Simulation summary

1. zinc(II) iodide (ZnI2) (space group P-3m1): rVV10 ΔEf -0.81 eV/atom [observed: formation enthalpy -208 kJ/mol (CdI2 type)]
2. Rh3Zn3O8 (space group R-3m): r2SCAN ΔEf -1.24 eV/atom
3. Y2CaS4 (space group Fd-3m): r2SCAN+rVV10 ΔEf -2.38 eV/atom
4. Rb5HCl4 (space group Immm): r2SCAN+rVV10 ΔEf -1.87 eV/atom
5. Ni3PtSc4 (space group R-3m): r2SCAN ΔEf -0.71 eV/atom
6. Zn2CdMgSe2S2 (space group C2): BLYP ΔEf -1.04 eV/atom
7. Mg4Mn4WCr3Mo4 (space group P-43m): r2SCAN (remark: doubtful) ΔEf 0.28 eV/atom
8. Ni3Ir3Mo2 (space group P-6m2): LDA (remark: doubtful: it includes the strain energy of another functional's geometry) ΔEf -0.20 eV/atom
9. ZnPtSc3 (space group Cmcm): r2SCAN ΔEf -0.70 eV/atom
10. VTc2Si (space group Fm-3m): r2SCAN ΔEf -0.59 eV/atom
11. BiRhBaSb (space group P4/nmm): r2SCAN+rVV10 ΔEf -0.77 eV/atom
12. Pd15YSb4 (space group P4/mmm): r2SCAN ΔEf -0.46 eV/atom
13. CuZnGaSe3 (space group Cm): HSE06 ΔEf -0.70 eV/atom
14. dizirconium silicide (Zr2Si) (space group P4/nmm): PBEsol ΔEf -0.74 eV/atom [observed: Zr2Si (CuAl2 type, I4/mcm): formation enthalpy -50 kcal/mol (298 K)]
15. Hg6Th (space group P4/mmm): r2SCAN ΔEf -0.17 eV/atom
16. PbCo5Ge (space group P4/mmm): MACE-MPA-0 (machine-learned potential) ΔEf 0.32 eV/atom
17. Zn3Cu7 (space group C2/m): r2SCAN ΔEf -0.08 eV/atom
18. AgEuSeF (space group P4/nmm): SevenNet-0 (machine-learned potential) ΔEf -1.99 eV/atom
19. Li4CrF6 (space group P21/c): r2SCAN+U ΔEf -3.00 eV/atom
20. SbAlNP (space group P2221): HSE06 (remark: doubtful: it includes the strain energy of another functional's geometry) ΔEf -0.06 eV/atom
21. TmTaB4 (space group Pbam): r2SCAN ΔEf -0.72 eV/atom
22. NiMnSi (space group P-62m): r2SCAN ΔEf -0.52 eV/atom
23. BeMg3Te4 (space group P-43m): r2SCAN+rVV10 ΔEf -0.85 eV/atom
24. Na2NiSe2O6 (space group P-3): r2SCAN+U ΔEf -1.33 eV/atom
25. Ga2CaGeN4 (space group Pc), spin polarization neglected: r2SCAN ΔEf -0.65 eV/atom
26. GeCoSi (space group Pnma): PBEsol ΔEf -0.20 eV/atom
27. Cd2AgIO6 (space group R3): r2SCAN ΔEf -0.73 eV/atom
28. AgCaF5 (space group P-1): r2SCAN ΔEf -2.44 eV/atom
29. Hg2Cr2O8·H2O (space group C2/c): r2SCAN+rVV10 ΔEf -1.30 eV/atom
30. Ag3K2FrSb2 (space group R-3m): HSE06 ΔEf -0.41 eV/atom
31. RhLa2Ge6 (space group P-3m1): r2SCAN ΔEf -0.59 eV/atom
32. Mg4K2Cs2SbP3 (space group I4mm): r2SCAN ΔEf -0.75 eV/atom